Calculated properties

We ran r²SCAN on MgSnCoF₆ (space group P312, no. 149) (remark: other calculations of this phase find no net moment) and found that its magnetic moment is 3.00 μB/formula unit.
We ran HSE on Zn2SiTe4 (space group I-42m) and found that its net magnetic moment is 0.00 μB per formula unit.
We ran HSE on K₂WTcO₆ (space group P4/mmm, no. 123) and found that its magnetic moment is 0.00 μB/formula unit.
We ran r2SCAN+rVV10 on Sr₆TiSi₅O₁₈ (space group C2, no. 5) and found that its net moment per formula unit is 0.00 μB.
When Na₂BaMnP₂O₈ (space group P3̄m1, no. 164) is calculated with r²SCAN (remark: other calculations of this phase find no net moment), the net magnetic moment is 5.00 μB/formula unit.
When Pb₂(BF₄)F₃ (space group Cm, no. 8) is calculated with r2SCAN+rVV10, the magnetic moment is 0.00 μB/formula unit.
We ran r2SCAN+U on CoMn₂F₆ (space group P1̄, no. 2) and found that its net moment is 10.00 μB/formula unit.
We ran r²SCAN on EuH2B2O5 (space group Cm) (remark: the magnetic order is undecided) and found that its total spin moment is 7.0 μB/formula unit.
We ran r²SCAN on Heusler Co2ZrSn (space group Fm-3m) and found that its net moment per formula unit is 2.0 μB.
When scheelite-type CeVO₄ is calculated with r²SCAN, the total magnetic moment per formula unit is 1.00 μB.
When Bi3HfGe5BO18 (space group P1) is calculated with r2SCANh, the magnetic moment per formula unit is 0.00 μB.
We ran r²SCAN on ThCo₂ (space group I4₁/amd, no. 141) (remark: the magnetic order is undecided) and found that its total magnetic moment per formula unit is 0.00 μB.
We ran r²SCAN on HoCu₂Ge₂ (space group I4/mmm, no. 139) (remark: 4f moments left out) and found that its magnetic moment per formula unit is 0.00 μB.
When Pb2HfRuO6 (space group P4/mmm) is calculated with GGA-PBEsol (remark: doubtful; another spin order may be lower), the total spin moment is 1.35 μB/formula unit.
When Nb₃Ga₂ (space group P4/mbm, no. 127) is calculated with r²SCAN, the magnetic moment per formula unit is 0.00 μB.
When InSbS (space group C2/m, no. 12) is calculated with rev-vdW-DF2, the total spin moment per formula unit is 0.00 μB.